When Ti₂Mo₂SnC₃ (P3m1) is calculated with r2SCAN meta-GGA, the calculated Eg is 0.00 eV. We ran r2SCAN meta-GGA on UV₄P₂ (P4₂/mnm) and found that its ρ_calc is 8.07 g cm⁻³, its decomposition energy (negative if stable) is 32 meV per atom, its cohesion energy is 5.20 eV per atom and its DOS at the Fermi level is 0.71 per eV per atom. When RuNiGe₂ (P4/mmm) is calculated with DFT (PBEsol), the minimum optical phonon frequency ω_min at the Γ point (imaginary modes negative) is 105.2 cm⁻¹. When SmLu₂Pd₂ (Cmmm) is calculated with r2SCAN meta-GGA, the ΔEf is -0.74 eV per atom. We ran HSE06 hybrid DFT on SrGeSe₂ (P2₁/c) and found that its calculated min. direct gap is 2.01 eV. We ran HSE06 hybrid DFT on Ga₂TeSe₄ (I4/m) and found that its calculated min. direct gap is 2.51 eV. We ran DFT (PBE) on K₃AgCl₄ (Pm3̄m) and found that its ΔEf is -1.56 eV per atom. When SnZrSe₄ (I4̄) is calculated with PET-OMAD-S (machine-learned potential), the minimum optical phonon frequency ω_min at the Γ point (imaginary modes negative) is 44.12 cm⁻¹.